Calculated properties

Ag5F8Sr (space group I-4m2, tetragonal) by r2SCAN meta-GGA → cell volume 417.2 Å³, number of atoms in the cell 28, volume per atom 14.90 Å³
ordered In0.25Ga1.75O3 (space group P-1, triclinic) by r2SCAN meta-GGA → cell volume (40 atoms) 437.2 Å³, volume per atom 10.93 Å³
BrF3 (space group Cmc21, orthorhombic) by r2SCAN+D3(BJ) (remark: doubtful) → unit-cell volume 241.0 Å³, number of formula units Z 4
Ge4K3Li (space group Pnma, orthorhombic) by PBE+D3(BJ) → cell volume 910.2 Å³, number of formula units Z 4
TaAg8 (space group I4/mmm) by r2SCAN meta-GGA (remark: doubtful) → unit cell volume (Z = 2) 315.3 Å³, volume per atom 17.52 Å³
cubic SeZn by PET-OMat-S+D3(BJ) (machine-learned potential) → cell volume 181.4 Å³, number of formula units Z 4
BaPbZr2O6 (space group Amm2) by revTPSS → unit cell volume (Z = 2) 296.2 Å³
GeN4SnZn2 (space group Pc, monoclinic) by r2SCAN meta-GGA → volume of the conventional unit cell (16 atoms) 198.1 Å³, volume per atom 12.38 Å³
BaSr2Si6 (space group R-3) by PET-OMAD-S (machine-learned potential) → conventional cell volume (hexagonal axes) 629.9 Å³, number of formula units Z 3
CeGa2 (space group Imma) by DFT (PBE) → volume of the unit cell (Z = 4) 260.5 Å³
InGa15N16 (space group I-43m) by HSE06 hybrid DFT → unit cell volume 743.0 Å³, number of formula units Z 2
B2 MnPt by DFT (PBE) (remark: not the ground state) → volume of the conventional unit cell (2 atoms) 30.86 Å³, volume per atom 15.43 Å³